Computed values

Compound & Space group & Theory & Remark & Result \\
\hline
MgS6Zn5 & Cm, monoclinic & MACE-MPA-0 (machine-learned potential) & - & unit cell volume 497.8 Å³; number of formula units Z 2 \\
BiO6Sr2Y & Fm-3m, cubic & DFT (r2SCAN) & - & unit-cell volume (40 atoms) 612.0 Å³ \\
Li3O4V & I-42m, tetragonal & r2SCAN+D3 & - & conventional cell volume (Z = 2) 164.5 Å³; volume per atom 10.28 Å³ \\
AgP2 & P21/c, monoclinic & DFT (r2SCAN) & - & cell volume V 227.4 Å³; number of formula units Z 4 \\
ClCsO2 & C2/c, monoclinic & DFT (PBEsol) & doubtful & unit-cell volume 433.2 Å³; number of atoms in the cell 16 \\
IrRu & Pmma, orthorhombic & DFT (r2SCAN) & - & unit-cell volume 55.37 Å³; number of formula units Z 2 \\
MgNi2Zn & Fm-3m & DFT (r2SCAN) & - & volume of the unit cell (16 atoms) 198.6 Å³ \\
LaSe4Y3 & Pm-3m, cubic & vdW-DF & - & unit-cell volume 213.1 Å³; number of formula units Z 1 \\
TiZr5 & C2/m, monoclinic & r2SCAN-L & - & cell volume V 265.5 Å³; number of formula units Z 2 \\
FeMnSSe & R3m, rhombohedral & DFT (PBEsol) & - & volume of the unit cell (hexagonal axes, 12 atoms) 172.5 Å³; volume per atom 14.38 Å³ \\
Cd4Te5Zn & I-4, tetragonal & r2SCAN+rVV10 & - & unit cell volume 663.4 Å³; number of formula units Z 2 \\
Pd3Sn & Pmmn & hybrid DFT (HSE06) & - & unit cell volume 127.5 Å³; number of formula units Z 2 \\
β-Ni2O7P2 & - & MACE-MPA-0 (machine-learned potential) & not the ground state & unit cell volume (22 atoms) 237.2 Å³; volume per atom 10.78 Å³ \\
Ag2Al2SSe3 & C2 & DFT (LDA) & - & unit cell volume 357.9 Å³; number of atoms in the cell 16; volume per atom 22.37 Å³ \\
Br7H4O2P3 & P1, triclinic & r2SCAN+rVV10 & - & unit cell volume 378.9 Å³; number of formula units Z 1 \\
monoclinic AlNbO4 & C2/m, monoclinic & DFT (PBEsol) & - & cell volume (Z = 4) 282.6 Å³ \\
BiBr6Cs2Li & Fm-3m, cubic & SCAN & - & cell volume V (Z = 4) 1388 Å³ \\
La2Ni5P5 & I4/mmm & DFT (r2SCAN) & - & cell volume V 768.5 Å³; number of atoms in the cell 48; volume per atom 16.01 Å³ \\
Ba3Fe2O9Pb & P-3m1, trigonal & HSE12s & not the ground state & cell volume V (Z = 1) 198.5 Å³; volume per atom 13.24 Å³ \\
VSi6C6HS2 & P3m1 & DFT (r2SCAN) & - & unit cell volume (16 atoms) 184.5 Å³; volume per atom 11.53 Å³ \\
RbS2Y & R-3m, rhombohedral & RPBE & - & volume of the conventional unit cell (hexagonal axes, 12 atoms) 346.4 Å³; volume per atom 28.87 Å³ \\
Cd2Co & Fddd, orthorhombic & RPBE & - & volume of the conventional unit cell 904.6 Å³; number of atoms in the cell 48 \\
PtS3Se3Zr2 & P3m1, trigonal & rVV10 & - & unit cell volume (Z = 1) 209.5 Å³; volume per atom 23.28 Å³ \\
Fe5Si3Ta4 & Amm2, orthorhombic & DFT (PBE) & - & unit cell volume (24 atoms) 316.3 Å³ \\